{"compound": "Y2PtZn", "space_group": "P4/mmm", "method": "PBE", "cell volume V (4 atoms) [Å³]": 88.65, "volume per atom [Å³]": 22.16}
{"compound": "antifluorite Rb2O", "method": "mBEEF", "cell volume V (Z = 4) [Å³]": 321.8}
{"compound": "K2HoWO4(PO4)", "space_group": "Ibca", "method": "r2SCAN", "cell volume V (104 atoms) [Å³]": 1636}
{"compound": "V2Mn3Ga", "space_group": "P-3m1", "method": "r2SCAN", "cell volume V (6 atoms) [Å³]": 81.12}
{"compound": "K2GeTe3", "space_group": "P-1", "method": "r2SCAN+rVV10", "cell volume V (Z = 2) [Å³]": 447.6, "volume per atom [Å³]": 37.30}
{"compound": "Ga2Te2Se", "space_group": "I41md", "method": "HSE06", "cell volume V [Å³]": 702.5, "number of formula units Z": 4, "volume per atom [Å³]": 35.13}
{"compound": "TiFeO3", "space_group": "R-3c", "method": "MACE-MPA-0 (machine-learned potential)", "remark": "not the ground state; doubtful: it relaxed to a cell whose proportions differ from the given one's by over 8%", "cell volume V (hexagonal axes) [Å³]": 342.0, "number of atoms in the cell": 30}
{"compound": "Ge6STe5", "space_group": "P1", "method": "PBEsol", "cell volume V (Z = 1) [Å³]": 300.9}
{"compound": "RbNiF6", "space_group": "R-3m", "method": "PBEsol", "cell volume V (hexagonal axes, Z = 3) [Å³]": 358.2}
{"compound": "Sc3In2N5", "space_group": "R3m", "method": "r2SCAN", "cell volume V (hexagonal axes) [Å³]": 392.1, "number of formula units Z": 3, "volume per atom [Å³]": 13.07}
{"compound": "ScAsSe2Te2", "space_group": "P-6m2", "method": "PBE+D3(BJ)", "cell volume V (Z = 1) [Å³]": 149.1}
{"compound": "Cr3Si-type Nb3Al", "method": "PET-OMat-S (machine-learned potential)", "cell volume V (8 atoms) [Å³]": 141.7, "volume per atom [Å³]": 17.71}
{"compound": "Na2Mn2As2O", "space_group": "I4/mmm", "method": "r2SCAN", "cell volume V [Å³]": 246.3, "number of atoms in the cell": 14}
{"compound": "CsKReBr6", "space_group": "F-43m", "method": "LDA+U", "remark": "not the ground state", "cell volume V (36 atoms) [Å³]": 1058, "volume per atom [Å³]": 29.39}
{"compound": "RbNa2SbBr6", "space_group": "R3", "method": "r2SCAN+rVV10", "cell volume V (hexagonal axes) [Å³]": 991.5, "number of formula units Z": 3}
{"compound": "Ba2MnPd3As4", "space_group": "P-4m2", "method": "r2SCAN", "cell volume V (10 atoms) [Å³]": 213.9, "volume per atom [Å³]": 21.39}